{"formula": "TiV2O4", "sg": "Imma", "xc": "r2SCAN+U", "volume of the unit cell (Z = 8) [Å³]": 626.6}